- Ba2LaInS5 (Cmc21): r²SCAN+rVV10 and r²SCAN largest squared electromechanical coupling factor for thickness-shear vibration 3.5 %, maximum e<sub>31</sub>,f 0.40 C m⁻², max. energy harvesting FoM 1.1 GPa